Mg2GeSnN4 (space group I-4) | DFT-PBEsol (remark: doubtful: it relaxed to a cell whose proportions differ from the given one's by over 8%) | volume of the unit cell 205.3 Å³ | number of formula units Z 2 | volume per atom 12.83 Å³